Calculated properties

YNbPd2Sn2 [Pmn21] was studied in HSE06 + spin-orbit coupling, where its undoped a-axis Seebeck coefficient at 300 K equals -518 μV/K, its undoped a-axis Seebeck coefficient at 600 K equals -182 μV/K, its undoped a-axis Seebeck coefficient at 900 K equals -112 μV/K, its thermopower S (undoped, b direction, 300 K) equals 437 μV/K, its thermopower S (undoped, b direction, 600 K) equals 124 μV/K and its thermopower S (undoped, b direction, 900 K) equals 31 μV/K.
BaCoGa6 [P4/mmm] was studied in r2SCAN, where its net spin moment equals 0.0 μ_B/atom.
AuInSb2 [P2/m] was studied in r²SCAN+rVV10, where its centroid of the occupied Sb 5s PDOS (E_F = 0) equals -9.39 eV, its occupation n_5p per Sb atom equals 3.3 and its centroid of the occupied Sb 5p PDOS (E_F = 0) equals -3.40 eV.
CdZn3O4 [R3m] was studied in r2SCAN (remark: without LO-TO splitting), where its highest-frequency Γ mode without LO–TO splitting equals 586 cm^-1.